Q: What does r2SCAN meta-GGA give for Nb2SrBa3O9 (P-3m1, no. 164)?
A: The unit-cell volume (15 atoms) is 235.4 Å³.

Task: estimate the r2SCAN meta-GGA result for DyPr3O6 (R-3, no. 148).
Answer: unit-cell volume (hexagonal axes, Z = 6) 1022 Å³

Task: estimate the DFT (PBEsol) result for fluorite-type Al2Pt (Fm-3m, no. 225).
Answer: unit-cell volume (12 atoms) 204.5 Å³

Task: estimate the DFT (PBE) result for Pb3Sn2Si3 (Pm, no. 6).
Answer: unit-cell volume (8 atoms) 254.7 Å³

Q: What does SevenNet-l3i5 (machine-learned potential) give for Sc2AlPAs2 (P-6m2) (remark: doubtful: it relaxed to a cell whose proportions differ from the given one's by over 8%)?
A: The unit-cell volume is 181.4 Å³ and the number of formula units Z is 1.

Q: What does r2SCAN meta-GGA give for Ni2YSb2 (P4/nmm, no. 129)?
A: The unit-cell volume (10 atoms) is 191.8 Å³ and the volume per atom is 19.18 Å³.

Task: estimate the PET-OMAD-S (machine-learned potential) result for YLaO3 (P-6m2, no. 187).
Answer: unit-cell volume 103.4 Å³ and number of formula units Z 1

Task: estimate the optB88-vdW result for zincblende CdO.
Answer: unit-cell volume 135.7 Å³ and number of formula units Z 4

Q: What does r2SCAN+rVV10 give for ZnYKBr6 (P-31c, no. 163)?
A: The unit-cell volume is 588.1 Å³, the number of atoms in the cell is 18 and the volume per atom is 32.67 Å³.

Task: estimate the WC result for AgGeF6 (P-1).
Answer: unit-cell volume (Z = 1) 100.5 Å³

Q: What does vdW-DF3-opt2 give for Tl2TeBr6 (P4/mnc, no. 128)?
A: The unit-cell volume (18 atoms) is 582.8 Å³.

Task: estimate the DFT (PBEsol) result for Ga2In2PSb3 (P-4m2, no. 115).
Answer: unit-cell volume 233.5 Å³, number of atoms in the cell 8 and volume per atom 29.18 Å³

Task: estimate the r2SCAN meta-GGA result for NaScSe2O6 (Pnma, no. 62).
Answer: unit-cell volume (Z = 4) 573.2 Å³ and volume per atom 14.33 Å³

Task: estimate the r2SCAN meta-GGA result for RuMg2H6 (Fm-3m, no. 225).
Answer: unit-cell volume 288.3 Å³, number of atoms in the cell 36 and volume per atom 8.009 Å³

Task: estimate the r2SCAN meta-GGA result for CuMn2Ge2 (Pmma, no. 51).
Answer: unit-cell volume (Z = 2) 144.8 Å³

Q: What does DFT (PBEsol) give for ZnCu2Mg3 (Cmmm, no. 65)?
A: The unit-cell volume is 188.2 Å³, the number of formula units Z is 2 and the volume per atom is 15.69 Å³.